[r2SCAN meta-GGA] GaCoTi2 [F-43m] (remark: doubtful): unit cell volume = 226.1 Å³, number of formula units Z = 4, volume per atom = 14.13 Å³
[r2SCAN meta-GGA] SnAgTb [P63mc]: unit cell volume = 142.8 Å³, number of atoms in the cell = 6, volume per atom = 23.80 Å³
[r2SCAN meta-GGA] V6Sc3Lu3Ge5Si [Imm2]: unit cell volume (Z = 2) = 662.8 Å³
[r2SCAN meta-GGA] Be7ZnLi8O12 [P1]: unit cell volume (28 atoms) = 220.6 Å³